Simulation summary

Ca5N6Ti2 in P-1 by DFT-HSE06 → computed band gap 2.9 eV
SrZrO3/SrHf0.25Ti0.75O3 interface (substrate: NdScO3(001)) by a dielectric-dependent hybrid + SOC → Ev(SrZrO3) - Ev(SrHf0.25Ti0.75O3) -0.652 eV, computed band gap Eg of SrZrO3 5.88 eV, computed band gap Eg of SrHf0.25Ti0.75O3 3.69 eV
perovskite cesium calcium fluoride by DFT-r2SCAN → distance to the convex hull 0.0 meV atom⁻¹, E_coh per atom 4.82 eV per atom, density 4.14 g/cm³
HgRb2Te2 in Ibam by optB86b-vdW → mean atomic volume 41 Å³ per atom